amorphous GeSbSeS (atomic ratio Ge:Sb:Se:S = 10:28:42:20); r²SCAN+rVV10 (remark: a learned potential made the glass; this method failed its lab check; its conductivities tend to be low); Allen–Feldman thermal conductivity κ$_{AF}$ at T = 100 K: 0.141 W/(m·K); Allen–Feldman thermal conductivity κ$_{AF}$ at T = 150 K: 0.151 W/(m·K); Allen–Feldman thermal conductivity κ$_{AF}$ at T = 200 K: 0.155 W/(m·K); Allen–Feldman thermal conductivity κ$_{AF}$ at T = 250 K: 0.158 W/(m·K); Allen–Feldman thermal conductivity κ$_{AF}$ at T = 400 K: 0.160 W/(m·K); Allen–Feldman thermal conductivity κ$_{AF}$ at T = 500 K: 0.161 W/(m·K)
amorphous GeSiSe (atomic ratio Ge:Si:Se = 50:11:39); r²SCAN+rVV10 (remark: a learned potential made the glass; this method failed its lab check; its conductivities tend to be low); Allen–Feldman thermal conductivity κ$_{AF}$ at T = 600 K: 0.228 W/(m·K)
amorphous Pb$_{19}$Te$_{20.6}$O$_{60.3}$; r²SCAN+rVV10 (remark: a learned potential made the glass; this method failed its lab check; its conductivities tend to be low); Allen–Feldman thermal conductivity κ$_{AF}$ at T = 600 K: 0.390 W/(m·K)
amorphous Al41Si26Mg19Sr14 oxide; r²SCAN+rVV10 (remark: a learned potential made the glass; this method failed its lab check; its conductivities tend to be low); Allen–Feldman thermal conductivity κ$_{AF}$ at T = 100 K: 0.454 W/(m·K); Allen–Feldman thermal conductivity κ$_{AF}$ at T = 150 K: 0.652 W/(m·K); Allen–Feldman thermal conductivity κ$_{AF}$ at T = 200 K: 0.791 W/(m·K); Allen–Feldman thermal conductivity κ$_{AF}$ at T = 250 K: 0.889 W/(m·K); Allen–Feldman thermal conductivity κ$_{AF}$ at T = 400 K: 1.05 W/(m·K); Allen–Feldman thermal conductivity κ$_{AF}$ at T = 500 K: 1.10 W/(m·K)
amorphous Nb$_{20.6}$Ti$_{9.3}$O$_{70.1}$; r²SCAN+rVV10 (remark: a learned potential made the glass; this method failed its lab check; its conductivities tend to be low); Allen–Feldman thermal conductivity κ$_{AF}$ at T = 100 K: 0.424 W/(m·K); Allen–Feldman thermal conductivity κ$_{AF}$ at T = 150 K: 0.592 W/(m·K); Allen–Feldman thermal conductivity κ$_{AF}$ at T = 200 K: 0.710 W/(m·K); Allen–Feldman thermal conductivity κ$_{AF}$ at T = 250 K: 0.794 W/(m·K); Allen–Feldman thermal conductivity κ$_{AF}$ at T = 400 K: 0.932 W/(m·K); Allen–Feldman thermal conductivity κ$_{AF}$ at T = 500 K: 0.977 W/(m·K)
amorphous Si–O–N (35.3 at.% Si, 53.1 at.% O and 11.7 at.% N); r²SCAN+rVV10 (remark: a learned potential made the glass; this method failed its lab check; its conductivities tend to be low); Allen–Feldman thermal conductivity κ$_{AF}$ at T = 600 K: 1.23 W/(m·K)
amorphous Hf$_{23}$Zr$_{7.8}$Al$_3$O$_{66.2}$; r²SCAN+rVV10 (remark: a learned potential made the glass; this method failed its lab check; its conductivities tend to be low); Allen–Feldman thermal conductivity κ$_{AF}$ at T = 600 K: 1.02 W/(m·K)
amorphous Si–Al–O–N (19.2 at.% Si, 18.5 at.% Al, 54.9 at.% O and 7.5 at.% N); r²SCAN+rVV10 (remark: a learned potential made the glass; this method failed its lab check; its conductivities tend to be low); Allen–Feldman thermal conductivity κ$_{AF}$ at T = 100 K: 0.467 W/(m·K); Allen–Feldman thermal conductivity κ$_{AF}$ at T = 150 K: 0.702 W/(m·K); Allen–Feldman thermal conductivity κ$_{AF}$ at T = 200 K: 0.874 W/(m·K); Allen–Feldman thermal conductivity κ$_{AF}$ at T = 250 K: 1.00 W/(m·K); Allen–Feldman thermal conductivity κ$_{AF}$ at T = 400 K: 1.22 W/(m·K); Allen–Feldman thermal conductivity κ$_{AF}$ at T = 500 K: 1.30 W/(m·K)